Simulation summary

When AgCuWSe4 (I222, No. 23) is calculated with r2SCAN+D4, the net magnetic moment μ is 0.00 μ_B/atom.